* monoclinic EuNO$_{5}$H$_{2}$ (space group P2$_{1}$, monoclinic): r2SCAN+rVV10 valence band effective density of states N$_{v}$ at room temperature 2.3e+21 cm^-3, valence-band separation E$_{v1}$ − E$_{v2}$ within the VBM spin channel 0.00 eV
* tetragonal Pt$_{50}$Ba (space group I4/m, tetragonal): r2SCAN B$_{0}$ 240 GPa
* monoclinic Li$_{2}$S$_{5}$O$_{16}$ (space group C2/c, monoclinic): r2SCAN calculated smallest direct gap 5.58 eV
* triclinic GeSi$_{15}$ (space group P1, triclinic): HSE06 bandgap calculated with spin–orbit coupling (SOC) 1.11 eV
* bilayer with WS$_{2}$ on top of SnSe$_{2}$: r2SCAN+rVV10 binding energy between the layers 15.1 meV Å⁻², d$_{interlayer}$ 3.46 Å, dipole-induced potential step at the interface -0.00164 eV
* rhombohedral GeTeF$_{6}$ (space group R$\bar{3}$, rhombohedral): PBEsol m$_{e}$* 0.32 mₑ
* tetragonal Co$_{5}$Ta$_{4}$As$_{5}$ (space group I$\bar{4}$, tetragonal), v$_{\mathrm{As}}$, 2c position, (x, y, z) = (0, 0.5, 0.25): r2SCAN with HSE06 band edges (remark: further charges may be stable) N$_{unpaired}$ (q = +1) 0.00, N$_{unpaired}$ (q = 0) 1
* orthorhombic MgAg$_{2}$GeS$_{4}$ (010) (space group Pmn2$_{1}$, orthorhombic), Ag$_{2}$S$_{2}$ termination above GeS, from the bulk band edges: r2SCAN CBM depth below vacuum 4.23 eV
* cubic Ti$_{3}$Zn$_{2}$O$_{8}$, n-type conduction: r2SCAN + spin-orbit coupling S (900 K, doping 1e+18 cm⁻³) -630 μV/K, S (900 K, doping 1e+19 cm⁻³) -432 μV/K, S (900 K, doping 1e+20 cm⁻³) -239 μV/K
* zinc-blende gallium(III) antimonide (space group F$\bar{4}$3m, cubic), Ta$_{\mathrm{Ga}}$, Ta doping level: 6.25%: PBE0 (remark: doubtful: differences from other cells or methods may come from unequal k-meshes, smearings or other settings) calculated width of the largest electronic gap close to E$_{F}$ 1.411 eV, calculated E$_{gap}$ (HOMO-LUMO) 1.411 eV; vs experimental value: undoped GaSb (sphalerite, F-43m): band gap 0.72 eV (at Γ)
* rhombohedral Ni$_{3}$La (0001) (space group R$\bar{3}$m, rhombohedral), a half-occupied layer of Ni termination above La: r2SCAN Ni surface-atom displacement along the outward normal, referenced to the slab center -0.34 Å
* orthorhombic Sn$_{3}$MoTa$_{6}$Hf$_{2}$ (space group Cccm, orthorhombic): r2SCAN total magnetic moment per atom 0.00 Bohr magnetons per atom
* huntite-type neodymium aluminium borate: HSE06 (remark: 4f levels left out) calculated band gap E$_{g}$ 7.13 eV
* Y3NiAl3Ge2 (space group P-62m): r2SCAN Y 4d PDOS at E$_{F}$ (states/eV/Y atom) 0.59, Ni 3d PDOS at E$_{F}$ (states/eV/Ni atom) 0.77, Al 3p PDOS at E$_{F}$ (states/eV/Al atom) 0.27, Ge 4s PDOS at E$_{F}$ (states/eV/Ge atom) 0.036, Ge 4p PDOS at E$_{F}$ (states/eV/Ge atom) 0.19
* C4H3CuI2N2 (space group P21/c): r2SCAN+rVV10 C$_{46}$ 3.3 GPa
* alpha-YSF (space group P4/nmm): r2SCAN 1D RMS atomic displacement (F, 0 K) 5.9 pm, 1D RMS atomic displacement (F, 300 K) 8.8 pm, 1D RMS atomic displacement (S, 0 K) 4.7 pm, 1D RMS atomic displacement (S, 300 K) 7.4 pm, 1D RMS atomic displacement (Y, 0 K) 3.7 pm, 1D RMS atomic displacement (Y, 300 K) 7.0 pm
* FeRh3 (space group I4/mmm): r2SCAN ħω_p 3.78 eV, root mean square (RMS) electron velocity on the Fermi surface 2.99 ×10⁵ m/s, ρ·λ 11.6 ×10⁻¹⁶ Ω m², minimum plasma frequency 2.50 eV, Drude plasma energy (maximum over directions) 4.28 eV, resistivity × MFP along the best axis 9.35 ×10⁻¹⁶ Ω m²
* FrLaMnSe3 (space group Cmcm): r2SCAN+rVV10 electric field gradient V$_{zz}$ at Fr 10.0 ×10²¹ V/m², francium electric field gradient (EFG) asymmetry parameter 0.51, electric field gradient V$_{zz}$ at La 6.55 ×10²¹ V/m², lanthanum electric field gradient (EFG) asymmetry parameter 0.22, magnitude of C$_{Q}$(La) 32.6 MHz, maximum lanthanum nuclear quadrupole resonance (NQR) frequency 6.95 MHz
* tetragonal Sn$_{3}$InSc$_{2}$ (space group I4$_{1}$/amd, tetragonal): r2SCAN mean atoms-in-molecules (AIM) charge on Sc 1.42 e, mean atoms-in-molecules (AIM) charge on In -0.18 e, mean atoms-in-molecules (AIM) charge on Sn -0.88 e
* monoclinic PdAg$_{2}$CaF$_{6}$ (space group C2/m, monoclinic): r2SCAN + spin-orbit coupling (remark: The undoped crystal's own electrons and holes change the coefficient by 10 μV/K or more up to 10¹⁸ per cm³ at 900 K, and the second set's often at heavier doping and lower temperature too. Those values hang on the gap, and on giving electrons and holes the same relaxation time. r2SCAN usually makes a gap too narrow. HSE06 gives these bands a gap of 3.35 eV; The holes are so heavy that they may hop rather than move in bands, which the calculation assumes) intrinsic S at T = 900 K (DOS scattering model) 694 μV/K
* β-trisilicon tetranitride, P$_{\mathrm{Si}}$–Hf$_{\mathrm{Si}}$ center: HSE06 transition level (+1/-1) above E$_{v}$ 3.69 eV, transition level (+1/-1) below E$_{c}$ 2.09 eV, transition level (-1/-3) above E$_{v}$ 4.67 eV, transition level (-1/-3) below E$_{c}$ 1.10 eV
* tetragonal CaFrP (space group P4/nmm, tetragonal): r2SCAN+rVV10 shifted to the HSE06 gap calculated excess of the optical onset over the energy gap 0.35 eV, energy at which direct absorption first reaches 10 per micrometre 2.74 eV, direct-transition absorption coefficient α(589 nm) 0.00 per μm, ideal solar cell efficiency η (thickness L = 0.5 μm, direct absorption) 11.5 %
* hexagonal Zr$_{2}$CAs (space group P6$_{3}$/mmc, hexagonal): r2SCAN G 107 GPa, E-modulus 266 GPa, Poisson's ratio σ 0.24, crystallographic density D$_{x}$ 6.78 g/cc, bulk modulus under hydrostatic loading 169 GPa, universal anisotropy factor A$_{U}$ 0.27
* Ba2AuAl6Si4 (space group R-3m): r2SCAN density of states at the Fermi level 0.17 per eV per atom